First-principles data

When Ba2MgPd3Sb4 (P-4m2) is calculated with r2SCAN+rVV10, the bulk elastic modulus is 72 GPa. We ran DFT (r2SCAN) on GaN (Pm-3n) and found that its bulk elastic modulus is 157 GPa. Experiment gives GaN (wurtzite, P63mc) a bulk modulus of 210 GPa (300 K, adiabatic, from the measured elastic constants). We ran DFT (r2SCAN) on ordered Ti2In0.5Ga0.5 (C2/m) (remark: doubtful: it relaxed to a cell whose proportions differ from the given one's by over 8%) and found that its bulk elastic modulus is 121 GPa. We ran DFT (r2SCAN) on InO6PtSr2 (P2_1/c) and found that its bulk elastic modulus is 155 GPa. We ran DFT (r2SCAN) on Nb8Pd (Fmmm) and found that its bulk elastic modulus is 183 GPa. When PdSr2 (Fm-3m) is calculated with DFT (PBEsol), the bulk elastic modulus is 30 GPa. When Ti5Re3Pt (P3m1) is calculated with DFT (LDA), the bulk elastic modulus is 238 GPa. When Hf4PdPt3 (Pm) is calculated with DFT (r2SCAN), the bulk elastic modulus is 182 GPa. We ran DFT (r2SCAN) on MnSi2Sm (Cmcm) and found that its bulk elastic modulus is 89 GPa. When Y6Ir5Cu (Immm) is calculated with DFT (r2SCAN), the bulk elastic modulus is 127 GPa. We ran DFT (r2SCAN) on disilver dichromate (Ag2Cr2O7) (P-1) and found that its bulk elastic modulus is 44 GPa. When InLaSn6 (P4/mmm) is calculated with DFT (r2SCAN), the bulk elastic modulus is 54 GPa. When Hf3Zr3ZnSb2 (P-62m) is calculated with DFT (r2SCAN), the bulk elastic modulus is 122 GPa. We ran r2SCAN+U on beta1-potassium hexafluorouranate(IV) and found that its bulk elastic modulus is 52 GPa. When CaCuGa2 (Cmcm) is calculated with DFT (r2SCAN), the bulk elastic modulus is 56 GPa. When elpasolite Rb2NaAlF6 (Fm-3m) is calculated with DFT (r2SCAN), the bulk elastic modulus is 50 GPa.